When Rb$_{3}$Tl$_{3}$PuBr$_{8}$ (space group #166) is calculated with r²SCAN+U, the rubidium electric field gradient (V$_{zz}$) is -1.78 ×10²¹ V/m², the electric field gradient asymmetry η at the rubidium nucleus is 0.87, the magnitude of the Rb quadrupole coupling constant is 5.75 MHz, the highest nuclear quadrupole resonance frequency of rubidium is 3.22 MHz, the thallium electric field gradient (V$_{zz}$) is 3.33 ×10²¹ V/m² and the electric field gradient asymmetry η at the thallium nucleus is 0.27.

When BaPt$_{4}$Si$_{12}$ (space group #204) is calculated with r²SCAN, the imaginary part of the dielectric constant due to interband transitions at 0.5 eV is 125, the imaginary part of the dielectric constant due to interband transitions at 0.75 eV is 67, the imaginary part of the dielectric constant due to interband transitions at 1 eV is 47, the imaginary part of the dielectric constant due to interband transitions at 1.25 eV is 26, the imaginary part of the dielectric constant due to interband transitions at 1.5 eV is 13 and the imaginary part of the dielectric constant due to interband transitions at 2 eV is 10.

When Na$_{4}$BaP$_{2}$ (space group #166) is calculated with r²SCAN, the mass per unit volume is 2.735 g/cm3, the average nearest-neighbour interatomic distance is 2.950 Å, the lattice parameter a is 4.882 Å, the unit-cell edge length c is 25.70 Å and the ⟨d⟩ from the P site to its 10 NNs is 3.145 Å.

When Sr$_{2}$ZnWO$_{6}$ (space group #14) (at T = 300 K) is calculated with r²SCAN, the lattice thermal conductivity (k$_{L}$) is 2.6 W/m-K, the phonon thermal conductivity of the isotopically pure crystal is 2.6 W/m-K, the κ$_{L}$ at 100 nm grain size is 2.3 W/m-K, the lattice thermal diffusivity α$_{L}$ is 0.98 mm²/s, the constant-volume heat capacity is 2.68 MJ/(m³ K) and the heat-capacity-weighted anharmonic phonon linewidth as a percentage of frequency is 3.5.

When Co$_{2}$Ni$_{4}$Pt$_{3}$ (space group #12) is calculated with PET-OMat-S (machine-learned potential), the bulk modulus K is 212 GPa.

When TlVF4 (space group P21/m) is calculated with HSE, the calculated minimum direct energy gap is 3.56 eV and the calculated band gap in the presence of spin-orbit coupling is 3.53 eV.

When a nitrogen-on-oxygen substitution (NO) in ScAlTeO$_{6}$ (space group #163) is calculated with r²SCAN with HSE06 band edges, the no. of unpaired electrons for defect charge +3 is 0.00, the no. of unpaired electrons for defect charge +2 is 1, the no. of unpaired electrons for defect charge +1 is 0.00, the no. of unpaired electrons for defect charge 0 is 1 and the no. of unpaired electrons for defect charge -1 is 0.00.

When Sr$_{2}$SnTe$_{4}$ (space group #40) is calculated with r²SCAN+rVV10, the nearest-neighbour bond length d(Sn–Te) is 2.75 Å and the nearest-neighbour bond length d(Sr–Te) is 3.25 Å.

When γ-Ni$_{2}$SiO$_{4}$ is calculated with Boltzmann equation in r²SCAN+U, the κ$_{C}$/(κ$_{P}$ + κ$_{C}$) at room temperature (r2SCAN+U phonon BTE) is 2.00 % and the mean relative phonon linewidth at room temperature (BTE, r2SCAN+U) is 1.00 %.

We ran r²SCAN on BaPdPtGa$_{3}$ (space group #63) and found that its plasma energy ħω_p is 2.86 eV, its square root of the mean-square Fermi velocity is 4.06 ×10⁵ m/s, its resistivity–mean free path product (ρλ) is 26.3 ×10⁻¹⁶ Ω m², its min. plasma freq. is 2.34 eV, its ħω_p (max) is 3.36 eV and its ρλ along the most favorable axis is 20.6 ×10⁻¹⁶ Ω m².

We ran r²SCAN on Fe$_{3}$Ni$_{2}$ (space group #123) and found that its DOS within ~0.2 eV of E$_{F}$ is 0.657 states/eV per atom, its spin polarization P close to the Fermi level is -60.68 % and its maximum site-projected spin moment is 2.955 μB. In the lab, Fe0.6Ni0.4 (alloy, Fm-3m) shows an ordered moment of 2.44 μB (polycrystal, for Fe, 298 K, disordered, neutron scattering).

When a nitrogen-on-oxygen substitution (NO) in CdI2-type NiO$_{2}$ is calculated with r²SCAN+rVV10 with HSE06 band edges, the zero-phonon line for hole capture in charge state -1 is 1.66 eV, the Franck–Condon shift for hole capture at charge -1 is 0.17 eV, the mean phonon energy ħω for hole capture at q = -1 is 63 meV, the lower limit on the Huang–Rhys factor for hole capture by a center of charge -1 is 2.7, the classical NMP hole-capture barrier (initial charge state -1) is 3.24 eV and the emission peak energy for radiative hole capture in charge state -1 is 1.49 eV.